Simulation summary

1. Li2CdSn [Fm-3m]: derived from the RPA on formation and cohesion (on PBEsol's orbitals) formation energy per Li atom by the RPA -0.66 eV